Calculated properties

At the r2SCAN meta-GGA level, Cu4SiS4 in Pa-3 shows a total magnetic moment per atom of 0.00 μ_B/atom.